Simulation summary

| compound | symmetry | method | superconducting T$_c$ for a Coulomb pseudopotential of 0.10 [K] | superconducting T$_c$ for a Coulomb pseudopotential of 0.16 [K] |
|---|---|---|---|---|
| Ni3N | P6322 | r2SCAN | 0.15 | 0.00 |
| Ti4BN2 | Cmcm | r2SCAN | 0.25 | 0.00 |